Simulation summary

compound & symmetry & system & theory & remark & result \\
\hline
β-Si$_3$N$_4$ & - & magnesium interstitial ($\mathrm{Mg_{i}}$), in the growth that favours it most & r2SCAN with HSE06 band edges & further charges may be stable & formation energy in the +2 charge state with the Fermi level at the valence band maximum -2.65 eV; formation energy in the +1 charge state with the Fermi level at the valence band maximum 1.65 eV; formation energy in the 0 charge state with the Fermi level at the valence band maximum 6.61 eV \\
calcium iridium oxide (Ca$_2$IrO$_4$) & Cmmm, #65 & - & DFT (r2SCAN) & In frozen waves, with the same functional and other k-points, the mode nearest to the one at 581i cm⁻¹ lies at 410i, so that frequency is doubtful & percentage change in lattice constant a for a volume change of 1% 0.47; Δb/b (%) per 1% ΔV/V 0.32; % change in c per 1% change in cell volume 0.21 \\
zirconium hafnium copper nitride (ZrHf$_2$CuN) & P4/mmm, #123 & - & DFT (PBEsol) & - & formation energy per atom -0.76 eV per atom \\
scandium ruthenium aluminum silicide (Sc$_2$Ru$_5$AlSi$_2$) & P4/mbm, #127 & - & DFT (r2SCAN) & metallic, and in good metals electrons carry most of the heat & B/G 2.07; v$_l$ 6.51 km s⁻¹; shear sound velocity 3.53 km s⁻¹; average sound velocity 3.93 km s⁻¹; Debye temperature 477 K; amorphous limit of the lattice thermal conductivity 1.3 W/(m K) \\
sodium lithium titanium selenide (Na$_2$Li$_2$TiSe$_4$) & I-42m, #121 & - & r2SCAN+rVV10 & - & E$_{hull}$ 45 meV atom⁻¹; atomisation energy per atom 3.69 eV per atom; mass density 2.88 g/cm³ \\
thorium thallium copper selenide (ThTlCuSe$_3$) & Cmcm, #63 & - & BEEF-vdW & - & median photon energy of the optical transitions 4.314 eV \\
Rb2CuCl4 & Cmce & - & r2SCAN+U+rVV10 & - & magnetic moment at the Cu site 0.59 Bohr magnetons \\
silver bismuth selenide (Ag$_5$BiSe$_5$) & C2/m, #12 & - & DFT (r2SCAN) & - & main component V$_{zz}$ of the EFG tensor at Bi 11.4 ×10²¹ V/m²; Bi quadrupolar asymmetry parameter η$_Q$ 0.97; absolute value of the nuclear quadrupole coupling constant of bismuth 116 MHz; highest pure quadrupole resonance frequency of bismuth 17.8 MHz \\
Cm InGa3N4(010) [wurtzite (11-20)] on P63mc InN(10-10) & - & - & r2SCAN+rVV10 & - & interfacial work of separation 1.84 J m⁻²; shortest interatomic distance across the interface 1.57 Å; interface dipole barrier -0.04 eV \\
lithium barium telluride (Li$_2$BaTe$_2$) & Pnma, #62 & - & DD-RSH-CAM with spin-orbit coupling & - & calculated bandgap 2.70 eV \\
Fe-Ru-Co-Al compound FeRu$_4$CoAl$_6$ & Amm2, #38 & - & hybrid DFT (HSE06) & not the ground state; doubtful & cell volume per atom 13.0 Å³ per atom \\
barium chromium oxide (BaCr$_2$O$_7$) & C2/c, #15 & - & DFT (r2SCAN) & - & E$_{hull}$ 0.0 meV atom⁻¹; atomisation energy per atom 5.11 eV per atom; mass density 3.66 g/cm³ \\